DFT results

Crystal  Symmetry  Functional  Cell volume (15 atoms) [Å³]
alpha-B₂O₃  P3₁21  HSEsol  134.6